{"formula": "Tl2Zr(PO4)2", "sg": "P-3, No. 147", "xc": "r2SCAN", "ΔEf [eV atom⁻¹]": -2.47}
{"formula": "Ti3SiN2", "sg": "P63/mmc, No. 194", "xc": "r2SCAN", "ΔEf [eV atom⁻¹]": -1.52}
{"formula": "InPS4", "sg": "P-1", "xc": "r2SCAN+rVV10", "ΔEf [eV atom⁻¹]": -0.46}
{"formula": "Rh2PtInB", "sg": "P4/mmm, No. 123", "xc": "r2SCAN", "ΔEf [eV atom⁻¹]": -0.44}
{"formula": "La2NiGa10", "sg": "I4/mmm, No. 139", "xc": "r2SCAN", "ΔEf [eV atom⁻¹]": -0.54}
{"formula": "Cr3FeCo4", "sg": "I4/mmm, No. 139", "xc": "r2SCAN", "ΔEf [eV atom⁻¹]": 0.14}
{"formula": "Mo2WIr3AlGe2", "sg": "Pm, No. 6", "xc": "HSE06", "remark": "doubtful: it includes the strain energy of another functional's geometry", "ΔEf [eV atom⁻¹]": -0.11}
{"formula": "Zn3As2", "sg": "P42/nmc", "measured": "formation enthalpy -136 kJ/mol", "xc": "LAK", "ΔEf [eV atom⁻¹]": -0.25}
{"formula": "Mg2ScZn", "sg": "F-43m, No. 216", "xc": "HSE06", "remark": "doubtful: it includes the strain energy of another functional's geometry", "ΔEf [eV atom⁻¹]": -0.13}
{"formula": "Li2ZnSiS4", "sg": "I-4, No. 82", "xc": "PBEsol", "ΔEf [eV atom⁻¹]": -1.04}
{"formula": "Ni6AlSe2", "sg": "I4mm, No. 107", "xc": "revTPSS", "remark": "doubtful: it includes the strain energy of another functional's geometry", "ΔEf [eV atom⁻¹]": -0.33}
{"formula": "PdCrF5", "sg": "C2/c, No. 15", "xc": "r2SCAN+U", "ΔEf [eV atom⁻¹]": -2.29}